DFT results

Formula & Symmetry & Theory & Remark & Result \\
\hline
Tl3SrBr5 & P212121 & r2SCAN+rVV10 & - & unit-cell volume (36 atoms) 1173 Å³; volume per atom 32.58 Å³ \\
PdPtAg2 & F222 & vdW-DF3-opt1 & - & conventional cell volume (Z = 4) 253.8 Å³ \\
Fe5Ge & P-3m1 & DFT (r2SCAN) & doubtful & volume of the conventional unit cell 71.70 Å³; number of formula units Z 1 \\
NiPS & P21/c & MACE-MPA-0 (machine-learned potential) & - & cell volume (Z = 4) 176.9 Å³ \\
V7O15 & C2/m & r2SCAN+U & - & conventional cell volume 1034 Å³; number of formula units Z 4 \\
Cu2MgSiS4 & I-42m & r2SCAN+rVV10 & - & conventional cell volume (16 atoms) 293.6 Å³ \\
Mg2ZnAs2 & I-42d & r2SCAN+rVV10 & - & volume of the conventional unit cell (20 atoms) 447.0 Å³ \\
YV3ZnO8 & Cc & PBE+U & - & unit-cell volume 631.8 Å³; number of atoms in the cell 52 \\
ZnSc2GeN4 & I-4 & hybrid DFT (HSE06) & - & unit cell volume 205.6 Å³; number of atoms in the cell 16; volume per atom 12.85 Å³ \\
Cd6S2SeTe3 & P3m1 & Stillinger-Weber (force field) & - & unit cell volume (Z = 1) 356.0 Å³; volume per atom 29.67 Å³ \\
CdHg3S4 & P-43m & PET-OMAD-S (machine-learned potential) & - & unit-cell volume 201.3 Å³; number of formula units Z 1 \\
Ta2S5 & I4/mmm & DFT (PBE) & - & conventional cell volume (14 atoms) 481.1 Å³ \\
LaYCr2O6 & R3 & DFT (PBE) & - & unit cell volume (hexagonal axes, Z = 3) 348.2 Å³ \\
Nb2AsO6F & Imma & DFT (r2SCAN) & - & cell volume (Z = 4) 553.6 Å³ \\
TiSnTe4 & Imma & DFT (PBEsol) & - & volume of the conventional unit cell 706.0 Å³; number of atoms in the cell 24 \\
In4AlP2Sb3 & R3m & PBEsol+D3(BJ) & - & cell volume (hexagonal axes, 30 atoms) 863.0 Å³ \\
ordered Hf0.5Ti0.5O2 & P2_12_12 & DFT (r2SCAN) & - & unit cell volume 134.8 Å³; number of atoms in the cell 12 \\
YCo3Ni2 & P6/mmm & DFT (r2SCAN) & - & unit cell volume (Z = 1) 81.72 Å³ \\
Nb2MoRu & Fm-3m & PET-OMAD-S (machine-learned potential) & - & cell volume V 253.5 Å³; number of atoms in the cell 16 \\
LaScCo2GeSi & Imm2 & MACE-MPA-0 (machine-learned potential) & doubtful: it relaxed to a cell whose proportions differ from the given one's by over 8% & volume of the unit cell 439.5 Å³; number of formula units Z 4; volume per atom 18.31 Å³ \\
monoclinic BaBiO3 & C2/m & DFT (PBEsol) & - & unit cell volume 329.4 Å³; number of formula units Z 4 \\
MgZnTe2 & P3m1 & PBE+D3 & - & unit-cell volume 367.5 Å³; number of formula units Z 3 \\
TiTaSi & I4/mmm & PET-OMAD-S (machine-learned potential) & - & unit cell volume (Z = 4) 195.0 Å³ \\
Na2PdTe & P6_3/mmc & DFT (r2SCAN) & - & volume of the conventional unit cell 187.4 Å³; number of atoms in the cell 8; volume per atom 23.43 Å³ \\